First-principles data

B1 hafnium carbide was studied in r2SCAN, where its tensile strain at maximum stress equals 20 % and its theoretical tensile strength along a cube axis equals 33.9 GPa.